According to r²SCAN, Au8Ga2Sn (C2/m) has a formation energy of -0.05 eV per atom.

According to r²SCAN+D3(BJ), Sb_{Se} (site 4 of 5) in WMo3S3Se5 (Pm) (site fraction 1/10) has a lattice constant a of 5.654 Å, a lattice constant b of 3.264 Å, a lattice constant c of 12.87 Å, a mean distance from the doped site to its 3 nearest neighbours of 2.739 Å and a change in volume per atom of 1.138 %.

At the r²SCAN+rVV10 level, cubic CoO(100)/orthorhombic FeSe2(101) shows a work of separation of 0.985 J/m², a shortest distance across of 2.48 Å and an interface dipole of -0.820 eV.

At the r²SCAN level, Ag3NpF8 (I4/mmm) (remark: has imaginary modes; may be too low, without LO-TO splitting) shows a highest phonon frequency of 386 cm-1.